First-principles data

Task: estimate the DFT (r2SCAN) result for the 119Sn Mössbauer spectrum of trigonal AsCuSn (No. 156).
Answer: isomer shift against CaSnO3 or SnO2 (Sn) 3.17 mm/s, quadrupole splitting (Sn) -0.27 mm/s, field gradient Vzz (Sn) 3.25 ×10²¹ V/m² and field gradient's asymmetry (Sn) 0.00

Task: estimate the r²SCAN+rVV10 result for the 119Sn Mössbauer spectrum of monoclinic Br₄SnV (No. 10).
Answer: isomer shift against CaSnO3 or SnO2 (Sn) 4.25 mm/s, quadrupole splitting (Sn) 0.31 mm/s, field gradient Vzz (Sn) -3.45 ×10²¹ V/m² and field gradient's asymmetry (Sn) 0.74

Q: What does r²SCAN+rVV10 give for the 119Sn Mössbauer spectrum of Cd2SnSiAs4 (I-42m)?
A: The isomer shift against CaSnO3 or SnO2 (Sn) is 1.88 mm/s, the quadrupole splitting (Sn) is -0.35 mm/s, the field gradient Vzz (Sn) is 4.23 ×10²¹ V/m² and the field gradient's asymmetry (Sn) is 0.00.

Task: estimate the DFT (r2SCAN) result for the 119Sn Mössbauer spectrum of Sc4SnC2As (P-6m2).
Answer: isomer shift against CaSnO3 or SnO2 (Sn) 2.25 mm/s, quadrupole splitting (Sn) 3.22 mm/s, field gradient Vzz (Sn) -38.8 ×10²¹ V/m² and field gradient's asymmetry (Sn) 0.00